crystal; symmetry; functional; relative contribution of phonon coherences to the lattice thermal conductivity at 300 K (BTE, r2SCAN+U) [%]; mean relative phonon linewidth at 300 K (BTE, r2SCAN+U) [%]
MgFe2O4; Fd-3m; Boltzmann equation in r2SCAN+U; 3.24; 1.71